Calculated properties

PdPtSn (P63/mmc) was studied in r2SCAN meta-GGA, where its energy above hull equals 43 meV/atom, its cohesive energy equals 4.83 eV/atom, its states at Fermi level equals 0.42 per eV per atom, its unenhanced Sommerfeld coefficient equals 2.97 mJ/(mol K²), its density equals 13.65 g/cm³ and its formation energy with spin-orbit coupling equals -0.449 eV/atom.

Within r2SCAN meta-GGA, HfZr2PdCu2Al3 (Amm2, No. 38) is found to have an energy above hull of 0.0 meV/atom, a cohesive energy of 5.09 eV/atom, a states at Fermi level of 0.41 per eV per atom, an unenhanced Sommerfeld coefficient of 8.73 mJ/(mol K²), a density of 7.44 g/cm³ and a formation energy with spin-orbit coupling of -0.601 eV/atom.

Within r2SCAN meta-GGA, Sc2InSe (P63/mmc, No. 194) is found to have an energy above hull of 62 meV/atom, a cohesive energy of 4.38 eV/atom, a states at Fermi level of 0.61 per eV per atom, an unenhanced Sommerfeld coefficient of 5.76 mJ/(mol K²) and a density of 5.23 g/cm³.

Within r2SCAN meta-GGA, Sc8Ge3BiTe4 (R-3m, No. 166) is found to have an energy above hull of 19 meV/atom, a cohesive energy of 4.61 eV/atom, a states at Fermi level of 0.21 per eV per atom, an unenhanced Sommerfeld coefficient of 7.7 mJ/(mol K²), a density of 5.57 g/cm³ and a formation energy with spin-orbit coupling of -1.156 eV/atom.

La6Pd2Sn (Immm, No. 71) was studied in r2SCAN meta-GGA, where its energy above hull equals 63 meV/atom, its cohesive energy equals 4.47 eV/atom, its states at Fermi level equals 0.93 per eV per atom, its unenhanced Sommerfeld coefficient equals 19.80 mJ/(mol K²), its density equals 6.83 g/cm³ and its formation energy with spin-orbit coupling equals -0.577 eV/atom.

Ba4Sr (I4/m, No. 87) was studied in r2SCAN meta-GGA, where its energy above hull equals 22 meV/atom, its cohesive energy equals 1.99 eV/atom, its states at Fermi level equals 0.82 per eV per atom, its unenhanced Sommerfeld coefficient equals 9.70 mJ/(mol K²) and its density equals 3.25 g/cm³.

Within r2SCAN meta-GGA, Mo2RuB2 (Pnnm, No. 58) is found to have an energy above hull of 15 meV/atom, a cohesive energy of 6.39 eV/atom, a states at Fermi level of 0.64 per eV per atom, an unenhanced Sommerfeld coefficient of 7.55 mJ/(mol K²) and a density of 9.49 g/cm³.

Within r2SCAN meta-GGA, Ti3Rh4Al8 (Fm-3m) is found to have an energy above hull of 22 meV/atom, a cohesive energy of 5.14 eV/atom, a states at Fermi level of 0.35 per eV per atom, an unenhanced Sommerfeld coefficient of 12.3 mJ/(mol K²) and a density of 5.79 g/cm³.

Within r2SCAN meta-GGA, PtAgAu (P3m1, No. 156) is found to have an energy above hull of 20 meV/atom, a cohesive energy of 4.03 eV/atom, a states at Fermi level of 0.37 per eV per atom, an unenhanced Sommerfeld coefficient of 2.58 mJ/(mol K²), a density of 16.78 g/cm³ and a formation energy with spin-orbit coupling of -0.037 eV/atom.

SrRu2Zn2C (P4/mmm, No. 123) was studied in r2SCAN meta-GGA, where its energy above hull equals 0.0 meV/atom, its cohesive energy equals 4.33 eV/atom, its states at Fermi level equals 0.40 per eV per atom, its unenhanced Sommerfeld coefficient equals 5.70 mJ/(mol K²) and its density equals 7.49 g/cm³.

LaTc2Al2B (P4/mmm, No. 123) was studied in r2SCAN meta-GGA, where its energy above hull equals 1 meV/atom, its cohesive energy equals 5.48 eV/atom, its states at Fermi level equals 0.54 per eV per atom, its unenhanced Sommerfeld coefficient equals 7.68 mJ/(mol K²) and its density equals 6.37 g/cm³.

MgSn3 (I4/mmm, No. 139) was studied in r2SCAN meta-GGA, where its energy above hull equals 195 meV/atom, its cohesive energy equals 2.78 eV/atom, its states at Fermi level equals 0.49 per eV per atom, its unenhanced Sommerfeld coefficient equals 4.60 mJ/(mol K²), its density equals 6.19 g/cm³ and its formation energy with spin-orbit coupling equals 0.101 eV/atom.

Within r2SCAN meta-GGA, FePd8Pt2 (C2/m, No. 12) is found to have an energy above hull of 18 meV/atom, a cohesive energy of 4.53 eV/atom, a states at Fermi level of 0.98 per eV per atom, an unenhanced Sommerfeld coefficient of 25.4 mJ/(mol K²), a density of 13.24 g/cm³ and a formation energy with spin-orbit coupling of -0.093 eV/atom.

Within r2SCAN meta-GGA, Sc3Rh2Ga4 (C2/m, No. 12) is found to have an energy above hull of 40 meV/atom, a cohesive energy of 4.66 eV/atom, a states at Fermi level of 0.50 per eV per atom, an unenhanced Sommerfeld coefficient of 10.62 mJ/(mol K²) and a density of 6.74 g/cm³.

LaPd6Al4 (P-6m2, No. 187) was studied in r2SCAN meta-GGA, where its energy above hull equals 28 meV/atom, its cohesive energy equals 4.79 eV/atom, its states at Fermi level equals 0.49 per eV per atom, its unenhanced Sommerfeld coefficient equals 12.6 mJ/(mol K²) and its density equals 8.07 g/cm³.

Hf2ZrBi (P4/mmm, No. 123) was studied in r2SCAN meta-GGA, where its energy above hull equals 96 meV/atom, its cohesive energy equals 5.33 eV/atom, its states at Fermi level equals 0.96 per eV per atom, its unenhanced Sommerfeld coefficient equals 9.00 mJ/(mol K²), its density equals 11.94 g/cm³ and its formation energy with spin-orbit coupling equals -0.138 eV/atom.

Within r2SCAN meta-GGA, Ca2Ag2Zn (P4/mbm, No. 127) is found to have an energy above hull of 87 meV/atom, a cohesive energy of 2.49 eV/atom, a states at Fermi level of 0.53 per eV per atom, an unenhanced Sommerfeld coefficient of 6.25 mJ/(mol K²) and a density of 4.99 g/cm³.

Within r2SCAN meta-GGA, SrIr2Al5 (Immm) is found to have an energy above hull of 31 meV/atom, a cohesive energy of 4.99 eV/atom, a states at Fermi level of 0.41 per eV per atom, an unenhanced Sommerfeld coefficient of 7.76 mJ/(mol K²), a density of 6.63 g/cm³ and a formation energy with spin-orbit coupling of -0.736 eV/atom.

Rh5Ge2As (Pbam, No. 55) was studied in r2SCAN meta-GGA, where its energy above hull equals 57 meV/atom, its cohesive energy equals 5.19 eV/atom, its states at Fermi level equals 0.40 per eV per atom, its unenhanced Sommerfeld coefficient equals 7.60 mJ/(mol K²) and its density equals 10.58 g/cm³.

Within r2SCAN meta-GGA, HfPd4Zn2Ga (P4/mmm, No. 123) is found to have an energy above hull of 65 meV/atom, a cohesive energy of 4.19 eV/atom, a states at Fermi level of 0.45 per eV per atom, an unenhanced Sommerfeld coefficient of 8.48 mJ/(mol K²), a density of 11.05 g/cm³ and a formation energy with spin-orbit coupling of -0.621 eV/atom.

Within r2SCAN meta-GGA, ScMgZn6 (Amm2, No. 38) is found to have an energy above hull of 59 meV/atom, a cohesive energy of 2.02 eV/atom, a states at Fermi level of 0.38 per eV per atom, an unenhanced Sommerfeld coefficient of 7.12 mJ/(mol K²) and a density of 5.99 g/cm³.

Within r2SCAN+rVV10, Mg2RhBi2 (I41/amd) is found to have an energy above hull of 136 meV/atom, a cohesive energy of 3.10 eV/atom, a states at Fermi level of 0.39 per eV per atom, an unenhanced Sommerfeld coefficient of 4.55 mJ/(mol K²), a density of 7.81 g/cm³ and a formation energy with spin-orbit coupling of -0.168 eV/atom.

Hf2Si (P-62m) was studied in r2SCAN meta-GGA, where its energy above hull equals 75 meV/atom, its cohesive energy equals 6.51 eV/atom, its states at Fermi level equals 0.34 per eV per atom, its unenhanced Sommerfeld coefficient equals 2.37 mJ/(mol K²), its density equals 11.3 g/cm³ and its formation energy with spin-orbit coupling equals -0.717 eV/atom. As measured, Hf2Si (I4/mcm) has a formation enthalpy of -190 kJ/mol (298 K). As measured, Hf2Si (tetragonal, I4/mcm) has a density of 11.7 g/cm³ (calculated from lattice constants).

Within r2SCAN meta-GGA, Pd3Ag6Au2 (P-1, No. 2) is found to have an energy above hull of 11 meV/atom, a cohesive energy of 3.40 eV/atom, a states at Fermi level of 0.26 per eV per atom, an unenhanced Sommerfeld coefficient of 6.6 mJ/(mol K²), a density of 12.38 g/cm³ and a formation energy with spin-orbit coupling of -0.094 eV/atom.